Formula & Space group & Method & Result \\
\hline
Ba$_3$IrO$_6$ & P2$_1$/c & r2SCAN & conventional cell volume (40 atoms) 645.6 Å³ \\
Ga$_8$As$_7$N & F$\bar{4}$3m & r2SCAN & conventional cell volume (64 atoms) 1352 Å³; volume per atom 21.12 Å³ \\